First-principles data

* tetragonal NiCu2Pt (P4/mmm): DFT-PBEsol lowest optical phonon frequency at Γ (imaginary shown as negative) 142.2 1/cm, mean linear thermal expansivity at 300 K 10.90 ×10⁻⁶ K⁻¹, Gruneisen gamma at 300 K 2.084, Cp (300 K) 98.80 J/(mol K), entropy S at T = 298.15 K 132.88 J/(mol K)
* hexagonal Mg14FeSb (P-6m2): DFT-r2SCAN E_hull 117 meV per atom, cohesive energy 1.91 eV/atom, density of states at the Fermi level 0.41 per eV per atom, unenhanced Sommerfeld coefficient γ 15.5 mJ/(mol K²), mass per unit volume 2.48 g/cm^3, formation enthalpy with spin-orbit coupling 0.036 eV/atom
* orthorhombic RuCuAl2 (Cmme): DFT-r2SCAN E_hull 54 meV per atom, cohesive energy 4.88 eV/atom, density of states at the Fermi level 0.50 per eV per atom, unenhanced Sommerfeld coefficient γ 4.72 mJ/(mol K²), mass per unit volume 6.88 g/cm^3
* InAlPAs (Pmm2): PET-OMAD-S (machine-learned potential) lowest optical phonon frequency at Γ (imaginary shown as negative) 73.40 1/cm, mean linear thermal expansivity at 300 K 3.768 ×10⁻⁶ K⁻¹, Gruneisen gamma at 300 K 0.488, Cp (300 K) 89.80 J/(mol K), entropy S at T = 298.15 K 122.28 J/(mol K)